Simulation summary

We ran EAM (force field) on TiCo4Pt (F-43m) and found that its G_H is 74.65 GPa, its aggregate Young's modulus Y (VRH) is 199.7 GPa, its second-order elastic constant C11 is 282.5 GPa, its second-order elastic constant C12 is 166.4 GPa, its second-order elastic constant C44 is 88.36 GPa and its Poisson's ratio from the Hill-averaged bulk and shear moduli is 0.338.
When substitutional sodium on the calcium site (NaCa) in scheelite-type CaSeO4 is calculated with r²SCAN with HSE06 band edges, the (-1/0) defect level above the top of the valence band is 1.41 eV and the (-1/0) defect level below the bottom of the conduction band is 4.37 eV.
When Ba6IrP2Br3 (C2/m) (T = 600 K) is calculated with r²SCAN+rVV10, the κ_L,a is 0.85 W/(m·K), the lattice thermal conductivity along the b axis is 0.77 W/(m·K) and the κ_L,c is 0.57 W/(m·K).
When Sc4MgRhGa2 (R-3m) is calculated with r²SCAN, the L* is 78, the CIELAB a* is -1, the b* value is 6 and the CIELAB chroma is 6.
When C6H5IO (P2_1/c) is calculated with r²SCAN+rVV10, the energy above the convex hull is 383 meV/atom, the E_coh per atom is 4.73 eV/atom, the D_calc is 2.51 g/cm³ and the E_form (SOC) is 0.058 eV/atom.
We ran r²SCAN+D3(BJ) on C6N6O3 (P21) (+2.25% biaxial strain in the (001) plane) and found that its V/N is 13 Å³/atom.
When Fe4RhPt (Cmmm) is calculated with r²SCAN, the total DOS at the Fermi energy calculated with SOC is 0.68 per eV per atom and the cohesive energy per atom with spin-orbit coupling (SOC) is 5.01 eV/atom.
We ran r²SCAN on B2 SrCd and found that its rigidity modulus is 17 GPa and its Young's modulus is 41 GPa.
We ran HSE on YMnO4 (I4_1/amd) and found that its maximum magnitude of the atomic-sphere moment μ(Mn) is 1.55 μB.
We ran HSE on Sr4CrTa3O12 (Im-3m) and found that its maximum magnitude of the atomic-sphere moment μ(Cr) is 2.33 μB and its maximum magnitude of the atomic-sphere moment μ(Ta) is 0.23 μB.
We ran r²SCAN+U on NiIrO4 (Cmmm) and found that its formation energy per atom is -1.0 eV/atom.
We ran r²SCAN+rVV10 on Y2ZrN2S2 (P21/c) and found that its formation energy per atom is -2.2 eV/atom.
We ran r²SCAN on hydrogen interstitial migration in WSe2 (bulk 2H, singly positive) (remark: this method missed its lab check) and found that its migration energy within the (0 0 1) plane is 1.03 eV.
We ran r²SCAN on La3Au4Al7 (C2/m) and found that its ρλ along the worst axis is 38.5 ×10⁻¹⁶ Ω m².
We ran r²SCAN on HfNb2Mo2 (Cmcm) and found that its mean Hf Bader volume is 14.9 Å^3, its mean Nb Bader volume is 16.8 Å^3 and its mean Mo Bader volume is 19.8 Å^3.
When YNiS3 (Pnma) ((001) in-plane biaxial strain of -2%) is calculated with PBEsol+DMFT, the maximum PM-phase persistent d-shell moment is 0.169 μB, the largest unscreened (instantaneous) d-shell local moment is 1.097 μB and the ratio of the quasiparticle effective mass to the band mass is 1.232.